Computed values

When β-CrK2O4 is calculated with r2SCAN, the distance to the next valence band is 0.00 eV.
We ran r2SCAN on CsRbCdSn (P21/m) and found that its distance to the next valence band is 0.29 eV.
When RbTl3Br8 (C2/m) is calculated with r²SCAN+rVV10, the distance to the next valence band is 0.26 eV.
When Sr2MgGe2O7 (P-421m) is calculated with r2SCAN, the distance to the next valence band is 0.00 eV.
When C11H9NO4 (P2_1) is calculated with r²SCAN+rVV10, the distance to the next valence band is 0.00 eV.
When Rh3PdK3O8 (R-3m) is calculated with r2SCAN, the distance to the next valence band is 0.13 eV.
We ran r²SCAN+rVV10 on AlTeS3 (P2_1/c) and found that its distance to the next valence band is 0.00 eV.
We ran r²SCAN+rVV10 on InBiS3 (Pnma) and found that its distance to the next valence band is 0.00 eV.
When TmPbRbCl6 (P312) is calculated with r²SCAN+rVV10, the distance to the next valence band is 0.66 eV.
When Na2PbHgCl6 (R3) is calculated with r²SCAN+rVV10, the distance to the next valence band is 0.64 eV.
When C10H18Cl2N2O4Zn (C2/c) is calculated with r²SCAN+rVV10, the distance to the next valence band is 0.00 eV.
We ran r2SCAN on Na6Cl5F (C2/m) and found that its distance to the next valence band is 0.00 eV.